Computed values

Co2VGa (Fm-3m) by OFR2 => unit cell volume (Z = 4) 184.3 Å³
TaCo3BeB (P6/mmm) by DFT (r2SCAN) => unit-cell volume 121.1 Å³, number of atoms in the cell 12
rubidium fluoride (RbF) (Cmcm) by DFT (r2SCAN) => volume of the conventional unit cell 166.2 Å³, number of atoms in the cell 8, volume per atom 20.78 Å³
ZrAuAl (P-6m2) by DFT (PBEsol) => cell volume V (3 atoms) 54.23 Å³